r²SCAN fit to orders, Monte Carlo predicts that NiAs-type MnSe (P63/mmc) (transition: Néel) has a T_N from exchange constants fitted to spin-configuration energies of 478 K. In the lab, MnSe (NaCl type, Fm-3m) shows a Néel temperature of 150 K (electrical measurements). r²SCAN+rVV10 fit to orders, Monte Carlo predicts that alpha-MnTe (P6_3/mmc) (transition: Néel) has a T_N from exchange constants fitted to spin-configuration energies of 412 K. Experimentally, it has a Néel temperature of 307 K (NiAs (B8_1) type, from susceptibility maximum, resistivity and specific heat anomalies).